[r2SCAN with HSE06 band edges] Na5Pr4Si4O16F (I-4), F vacancy: ZPL energy for hole capture by the 0 charge state = 4.89 eV, avg. phonon energy (h⁺ capture at q = 0) = 49 meV, vertical emission energy for radiative hole capture by the 0 state = 3.50 eV